Compound & Space group & Case & Functional & Remark & Result \\
\hline
hexagonal Ir$_6$Sn$_5$B$_2$ (iridium tin boride) & #189 & positive charge carriers (holes) & r²SCAN with spin–orbit coupling & The undoped crystal's own electrons and holes change the coefficient by 10 μV/K or more up to 10²¹ per cm³ at 300 K, up to 10²¹ at 600 K and up to 10²¹ at 900 K, and the second set's often at heavier doping and lower temperature too. Those values, of which some even have their sign reversed, hang on the overlap, and on giving electrons and holes the same relaxation time. r2SCAN can close a real gap. HSE06 gives these bands no gap & Seebeck coefficient at 600 K (doping 1e+18 per cm³) 1 μV/K; Seebeck coefficient at 600 K (doping 1e+19 per cm³) 1 μV/K; Seebeck coefficient at 600 K (doping 1e+20 per cm³) 1 μV/K; Seebeck coefficient at 600 K (doping 1e+21 per cm³) 10 μV/K \\
orthorhombic Ti$_3$PtC (titanium platinum carbide) & #63 & - & DFT (r2SCAN) & - & plasma frequency 2.93 eV; rms Fermi velocity 3.09 ×10⁵ m/s; resistivity times mean free path 19.2 ×10⁻¹⁶ Ω m²; lowest plasma frequency 1.76 eV; highest plasma frequency 4.09 eV; resistivity times mean free path along best axis 10.8 ×10⁻¹⁶ Ω m² \\
cubic Sc$_3$GaO$_6$ (scandium gallium oxide) & #206 & (332) surface plane & DFT (r2SCAN) & - & surface energy 1.22 J/m2 \\
B2 nickel monoaluminide & #221 & - & DFT (r2SCAN) & - & strongest Raman line efficiency 0 ×10⁻⁹ per cm per sr; total Raman efficiency 0 ×10⁻⁹ per cm per sr \\
cubic Pa$_6$GaSi (protactinium gallium silicide) & #225 & - & DFT (r2SCAN) & - & density 13.80 g/cm³; energy above competing phases 10 meV/atom; cohesive energy 5.97 eV/atom; states at Fermi level 1.89 per eV per atom \\
rutile MgF2 & P42/mnm & at 600 K & DFT (r2SCAN) & - & frequency below which heat is carried (50%) 163 cm-1; frequency below which heat is carried (90%) 341 cm-1 \\
Rb2Li2ZrS4 & P1 & - & MACE-MPA-0 (machine-learned potential) & - & shear modulus (Hill average) 7.79 GPa; Young's modulus (Hill average) 20.05 GPa; highest zone-centre vibration of the computed cell 440.5 cm⁻¹; energy relative to the C222 order with 100% unlike pairs 88.13 meV/atom; Poisson's ratio (Hill average) 0.288; longitudinal speed of sound in a polycrystal 3.161 km/s \\
Cu2BeGeSe4 & I-4 & temperature: 600, bands: hse06, carriers: electrons, doping: 19 & phonons at Γ and the response to a field (r²SCAN) & - & static permittivity, as AMSET was given it 12.3; polar phonon's effective energy 34 meV \\
tetragonal Sn (100)/orthorhombic AlInN$_2$ (100) [wurtzite (11-20)] & - & - & r²SCAN+rVV10 & - & shortest distance across 2.19 Å; interface dipole 0.61 eV \\
tetragonal Ca$_2$MoO$_5$ (calcium molybdenum oxide) & #107 & - & r²SCAN+rVV10 & - & lattice constant a 5.765 Å; density 3.377 g/cm³; mean distance to the nearest neighbour 1.951 Å; mean distance from Ca to its 4 nearest neighbours 2.309 Å \\
LaNiAl2 & Cmcm & - & vdW-DF-C09 & - & volume 19.4 Å³/atom \\
cubic Ce-Sn compound CeSn$_3$ & #221 & (110) surface plane, top layer a half layer of CeSn, then 2 Sn & DFT (r2SCAN) & - & tensile surface stress averaged over directions 0.9 N/m \\
triclinic V-Ni-Pd compound V$_2$Ni$_8$Pd & #2 & - & DFT (r2SCAN) & - & field gradient Vzz (V) -0.64 ×10²¹ V/m²; field gradient's asymmetry (V) 0.46; quadrupole coupling size (V) 0.802 MHz; highest NQR line (V) 0.168 MHz; field gradient Vzz (Pd) 7.05 ×10²¹ V/m²; field gradient's asymmetry (Pd) 0.45 \\
orthorhombic Mg-Pd-Al compound Mg$_2$Pd$_2$Al & #71 & uniaxial strain ∥ [001]: +1.5% & DFT (r2SCAN) & - & density of states within about 0.2 eV of the Fermi level 0.365 states/eV per atom; energy relative to the unstrained cell 0.910 meV/atom; uniaxial stress, positive in tension 1.196 GPa \\
Na3Th2PuN6 & C2/m & - & DFT (r2SCAN) & - & electrons per atom (filled shells, Pu 5f) 5.0; band centre from the valence band top (filled shells, Pu 5f) -1.56 eV; electrons per atom (filled shells, N 2p) 3.9; band centre from the valence band top (filled shells, N 2p) -1.92 eV \\
trigonal Pd-Zn-Al compound Pd$_3$Zn$_2$Al & #164 & - & DFT (r2SCAN) & - & field gradient Vzz (Zn) -0.24 ×10²¹ V/m²; field gradient's asymmetry (Zn) 0.00; quadrupole coupling size (Zn) 0.711 MHz; highest NQR line (Zn) 0.213 MHz; field gradient Vzz (Al) 0.29 ×10²¹ V/m²; field gradient's asymmetry (Al) 0.00 \\
Zr6PdZn & I4/mmm & - & DFT (r2SCAN) & - & interband ε2 (0.5 eV) 103; interband ε2 (0.75 eV) 58; interband ε2 (1 eV) 58; interband ε2 (1.25 eV) 43; interband ε2 (1.5 eV) 36; interband ε2 (2 eV) 23 \\
rhombohedral K$_2$BaCr$_2$O$_8$ (potassium barium chromium oxide) & #166 & positive charge carriers (holes) & r²SCAN with spin–orbit coupling & - & Seebeck coefficient at 300 K (doping 1e+18 per cm³) 671 μV/K; Seebeck coefficient at 300 K (doping 1e+19 per cm³) 472 μV/K; Seebeck coefficient at 300 K (doping 1e+20 per cm³) 276 μV/K; Seebeck coefficient at 300 K (doping 1e+21 per cm³) 107 μV/K \\
BaCo2Ga3 & Cmcm & - & DFT (r2SCAN) & - & states at the Fermi level per eV per atom of its element (Ba 5d) 0.44; states at the Fermi level per eV per atom of its element (Co 3d) 0.78; states at the Fermi level per eV per atom of its element (Ga 4s) 0.022; states at the Fermi level per eV per atom of its element (Ga 4p) 0.28 \\
orthorhombic lead(II) zirconate (PbZrO$_3$) & #32 & positive charge carriers (holes) & r²SCAN with spin–orbit coupling & - & Seebeck coefficient at 900 K (doping 1e+18 per cm³) 720 μV/K; Seebeck coefficient at 900 K (doping 1e+19 per cm³) 522 μV/K; Seebeck coefficient at 900 K (doping 1e+20 per cm³) 326 μV/K; Seebeck coefficient at 900 K (doping 1e+21 per cm³) 143 μV/K \\
hexagonal ScFeSb (scandium iron antimonide) & #186 & - & SevenNet-0 (machine-learned potential) & doubtful: it relaxed to a cell whose proportions differ from the given one's by over 8% & volume 18.5 Å³/atom \\
α-gadolinium molybdate & - & - & DFT (r2SCAN) & - & mean Bader basin volume (Gd) 14.1 Å³; mean Bader basin volume (Mo) 9.7 Å³; mean Bader basin volume (O) 14.5 Å³ \\
AlVMoO7 & Pnma & at 600 K & DFT (r2SCAN) & - & median speed (heat carriers along the worst direction) 1.5 km/s; median lifetime (heat carriers along the worst direction) 0.91 ps \\
monoclinic AgBiO(AsO$_4$) & #15 & - & DFT (r2SCAN) & - & mean Bader charge (Ag) 0.76 e; mean Bader charge (Bi) 2.32 e; mean Bader charge (As) 2.80 e; mean Bader charge (O) -1.17 e \\